PET-OMat-S (machine-learned potential) predicts that NbW3RuC5 (P3m1) has a cell volume V (10 atoms) of 106.2 Å³ and a volume per atom of 10.62 Å³.
DFT-r2SCAN predicts that Al2IrO5 (C2/m) has a cell volume V of 359.7 Å³ and a number of atoms in the cell of 32.
DFT-r2SCAN predicts that hexagonal LaNiZn (No. 189) has a cell volume V (9 atoms) of 177.3 Å³.
DFT-r2SCAN gives trigonal InGa$_{3}$P$_{3}$As (No. 156) a cell volume V of 177.7 Å³ and a number of formula units Z of 1.
DFT-PBE predicts that WN (P63/mmc) has a cell volume V (Z = 2) of 40.72 Å³.
DFT-r2SCAN gives orthorhombic Lu$_{5}$Ge$_{3}$ (No. 62) a cell volume V (32 atoms) of 744.6 Å³.
DFT-PBEsol gives tetragonal ordered Sr$_{0.5}$Ca$_{0.5}$SnO$_{3}$ (No. 123) a cell volume V of 131.8 Å³ and a number of atoms in the cell of 10.
r2SCAN+D4 gives chalcostibite-type copper antimony diselenide a cell volume V of 377.1 Å³ and a number of formula units Z of 4.
HISS gives tetragonal Mg$_{2}$Pt$_{9}$Ir (No. 123) (remark: doubtful) a cell volume V (Z = 1) of 180.0 Å³ and a volume per atom of 15.00 Å³.
PET-MAD-S 1.6 (machine-learned potential) gives C49 titanium disilicide (No. 63) a cell volume V (12 atoms) of 169.5 Å³.
revPBE+D3 predicts that orthorhombic YFeO3 (Pnma) has a cell volume V of 225.2 Å³ and a number of formula units Z of 4.
DFT-r2SCAN predicts that orthorhombic HfMn$_{4}$Ge$_{6}$ (No. 42) has a cell volume V (Z = 4) of 697.8 Å³ and a volume per atom of 15.86 Å³.